Calculated properties

According to r2SCAN+rVV10, Ca2YAgTe4 in P2/m has a pressure coefficient of the band gap dE_g/dP of -58.0 meV/GPa, a calculated V(dE_g/dV) of 2.79 eV, a calculated direct-gap volume deformation potential a_V of 1.94 eV and a bulk modulus of 48.2 GPa.
At the r2SCAN level, Mn2Pd in Fd-3m shows a magnetic moment of 0.00 μB per atom.
According to r2SCAN, Mg3TiPd4 in No. 123 has an ε_2 at 3 eV excluding the intraband (Drude) term of 7.9 and an ε_2 at 5 eV excluding the intraband (Drude) term of 6.9.
At the r2SCAN+U+rVV10 level, HoCrBr6 in No. 5 shows a μ_net without 4f moments of 3 μB per formula unit and a magnetization excluding 4f moments of 0.15 T.
According to r2SCAN, Ca3SbBO3 in No. 194 has an avg. Bader vol. (Ca) of 13.6 Å³, an avg. Bader vol. (Sb) of 57.5 Å³, an avg. Bader vol. (B) of 1.6 Å³ and an avg. Bader vol. (O) of 15.2 Å³.
At the r2SCAN level, Hf2WB6 in No. 191 shows a Re(ε) at 633 nm of -5.5 and an imaginary part of the dielectric function at 633 nm of 13.
According to r2SCAN, Nb2WRh in P4/mmm has a bare intraband plasma frequency ħω_p of 5.07 eV, a lowest principal unscreened plasma frequency of 4.98 eV, a ħω of the lowest plasmon of 22.70 eV, a plasmonic FOM (−Re ε/Im ε) at 633 nm of 0.28, a solar absorptance of an opaque sample of 34 % and a luminous transmittance of a 10 nm thick film of 12 %.
At the r2SCAN level, La2ReO5 in No. 87 shows a mean La on-site force constant of 173 N/m, a mean Re on-site force constant of 653 N/m and a mean O on-site force constant of 171 N/m.
According to r2SCAN+U, Ba2CuZnMn2F14 in No. 15 has a μ_0M of 0.31 T.
At the r2SCAN level, Ba2P2O7 in C2/m shows a frequency of the lowest Γ-point optical mode (negative values denote imaginary frequencies) of -58.54 1/cm, an ε_∞ (isotropic average) of 2.645 and an orientationally averaged refractive index in the long-wavelength limit of 1.627.
At the r2SCAN level, Co3Ge4 in No. 12 shows a magnetic moment of 0.00 μB per atom.
At the LDA level, SrRhFeB2 in No. 119 shows a DOS within ~0.2 eV of E_F of 0.658 states/eV per atom.
At the HSE06 level, SrLa3Ni2O8 in No. 38 shows a calculated direct band gap of 1.57 eV.
According to r2SCAN+rVV10 shifted to the HSE06 gap, C12H8N6 in No. 14 has a refractive index n for 589 nm light polarised at 44° to the c axis of 1.69, a n (E ∥ b, λ = 589 nm) of 1.93 and a refractive index at 589 nm for light polarized at 46° to a of 2.29.
According to r2SCAN+U shifted to the HSE06 gap, InWO4 in No. 65 has a calculated absorption threshold measured from the band-gap energy of 0.35 eV, a direct absorption onset at α = 10 μm⁻¹ of 4.21 eV, an α_dir(589 nm) of 0.00 per μm and a limiting efficiency of a 0.5-micrometre-thick solar cell based on the direct absorption spectrum of 12.8 %.
At the r2SCAN level, a neutral V-on-Ta antisite in TaVPt6 in P4/mmm (32-atom cell) (remark: doubtful) shows a total spin moment m_s of the cell of 9.18 Bohr magnetons.
According to TASK, SrBa2PbTe4 in P2/m (remark: doubtful) has a CBM effective mass of 0.39 m0.
According to r2SCAN+rVV10, ZnBi in No. 194 has an average Bader charge of Zn of 0.09 e and an average Bader charge of Bi of -0.09 e.
According to HSE06, Ni2GaO4 in No. 74 has an E_form of -1.52 eV/atom.
According to AM05, Ba4Ga4SnSe12 in No. 114 has an E_form of -1.18 eV/atom.
At the r2SCAN+U level, V3O5F in No. 31 shows a K/μ of 2.03, a v_l of 8.29 km/s, a transverse wave speed c_T of 4.52 km/s, a v_m of 5.04 km/s, a Debye temperature θ_D of 691 K and a minimum lattice contribution to the thermal conductivity of 2.0 W/m·K.
According to r2SCAN, a (010)-oriented SrMg2MnN4 surface in No. 31 (Mg2N2 termination above N) has a scalar surface stress ½ Tr f (positive if tensile) of 1.4 N/m.
According to HSE06, Al on Si's site next to Ga on Si's site in alpha-quartz SiO2 in P3221 has a total magnetic moment in charge state 0 of 0 Bohr magnetons, a total magnetic moment in charge state -1 of 1 Bohr magnetons and a total magnetic moment in charge state -2 of 0 Bohr magnetons.
According to r2SCAN + spin-orbit coupling, Na3ScBr6 in P-31c has a VB spin splitting of 0.00 meV, a spin-splitting coefficient α_VB of 0.00 eV Å, a SOC-induced conduction-band spin splitting of 0.00 meV and a CB spin-splitting coefficient α of 0.00 eV Å.
According to optB88-vdW, CeIn3 in No. 221 has an E_form of -0.42 eV/atom. In the lab, CeIn3 (Pm-3m) shows a formation enthalpy of -47.88 kcal/mol, or -0.5191 eV/atom (AuCu3 type, 298 K, DTA).
According to r2SCAN+rVV10, Y3Bi2As in No. 164 has a mean imaginary dielectric constant ε₂ due to interband transitions at wavelengths of 800 to 2500 nm of 9.3.
According to B3LYP, Al2BP2As in No. 156 (+1% biaxial strain in the (0001) plane) has a calculated direct band gap of 2.485 eV.
According to SevenNet-l3i5+D3(BJ) (machine-learned potential), C2H3AgClN in P21/m (at 1.5 GPa) has an average volume per atom of 12.2 Å^3/atom.
At the r2SCAN level, AlZn/a-Al2O3 (remark: a learned potential made the glass; this method failed a lab check: effective work function on HfO₂) shows a WF_eff of 3.79 eV.
At the HSE06 level, a (001) film of CaIn2Ir4Ge4 (about 13 Å thick (on the ordered crystal's own axes)) shows a DOS within ~0.2 eV of E_F of 0.343 states/eV per atom.
According to r2SCAN+rVV10, Ac6CrSi2S14 in No. 1 has a magnitude of m_s(Cr) with SOC of 3.42 Bohr magnetons.
At the r2SCAN level, Ca2ScPd5Zn2 in No. 127 shows a width of the hyperbolic frequency range of 0.00 eV and a mean imaginary dielectric constant ε₂ due to interband transitions at wavelengths of 800 to 2500 nm of 42.